DFT results

| Compound | Space group | Method | Result |
|---|---|---|---|
| orthorhombic Pt3Co | Cmmm | PET-OMat-S (machine-learned potential) | unit cell volume 117.2 Å³; number of formula units Z 2 |
| orthorhombic Ga4PAs2Sb | Pmm2 | MACE-MPA-0 (machine-learned potential) | unit cell volume 194.1 Å³; number of formula units Z 1; volume per atom 24.27 Å³ |
| orthorhombic BiCu3O8Se2Cl | Pmmn | PBE+D3 | unit cell volume (Z = 2) 447.0 Å³ |
| orthorhombic MgK3Br6 | Cmc21 | r2SCAN+rVV10 | unit cell volume 1446 Å³; number of atoms in the cell 40 |